DFT results

compound	symmetry	case	method	result
magnesium metaborate (MgB2O4)	C2/c	at 600 kelvin	r2SCAN	κ-weighted median phonon group velocity for transport along the least conductive direction 3.4 km/s; median lifetime of heat-carrying phonons along the direction of lowest thermal conductivity 2.4 ps
BaDyCuTe3	Cmcm	at 300 kelvin	r2SCAN+rVV10	median group velocity vg of the heat carriers in the direction of maximum thermal conductivity 1.4 km/s; median lifetime of heat-carrying phonons along the direction of highest thermal conductivity 12 ps